When Sr2RhH7 (C2/c) is calculated with r²SCAN + spin-orbit coupling, the SOC-induced valence-band spin splitting is 0.00 meV, the VB spin-splitting coefficient α is 0.00 eV Å, the conduction-electron spin splitting is 0.00 meV and the conduction band spin splitting parameter α_c is 0.00 eV Å.

We ran r²SCAN + spin-orbit coupling on Rb2Bi2(SeO3)3F2 (Cm) and found that its SOC-induced valence-band spin splitting is 0.00 meV, its VB spin-splitting coefficient α is 0.05 eV Å, its conduction-electron spin splitting is 130 meV and its conduction band spin splitting parameter α_c is 0.69 eV Å.

When La4CoCl5 (C2/m) is calculated with r²SCAN + spin-orbit coupling, the SOC-induced valence-band spin splitting is 0.00 meV, the VB spin-splitting coefficient α is 0.00 eV Å, the conduction-electron spin splitting is 0.00 meV and the conduction band spin splitting parameter α_c is 0.00 eV Å.

We ran r²SCAN + spin-orbit coupling on Sr5GeSb2 (Pnma) and found that its SOC-induced valence-band spin splitting is 0.00 meV, its VB spin-splitting coefficient α is 0.00 eV Å, its conduction-electron spin splitting is 0.00 meV and its conduction band spin splitting parameter α_c is 0.00 eV Å.

When AgSbS2 (P21/m) is calculated with r²SCAN + spin-orbit coupling, the SOC-induced valence-band spin splitting is 0.00 meV, the VB spin-splitting coefficient α is 0.00 eV Å, the conduction-electron spin splitting is 0.00 meV and the conduction band spin splitting parameter α_c is 0.00 eV Å.

When MgScInTe3 (Cmcm) is calculated with r²SCAN + spin-orbit coupling, the SOC-induced valence-band spin splitting is 0.00 meV, the VB spin-splitting coefficient α is 0.00 eV Å, the conduction-electron spin splitting is 0.00 meV and the conduction band spin splitting parameter α_c is 0.00 eV Å.

When BaC2O4·2H2O (P21/c) is calculated with r²SCAN + spin-orbit coupling, the SOC-induced valence-band spin splitting is 0.00 meV, the VB spin-splitting coefficient α is 0.00 eV Å, the conduction-electron spin splitting is 0.00 meV and the conduction band spin splitting parameter α_c is 0.00 eV Å.

When C13H10Br2N2O (P21212) is calculated with r²SCAN + spin-orbit coupling, the SOC-induced valence-band spin splitting is 0.00 meV and the conduction-electron spin splitting is 0.00 meV.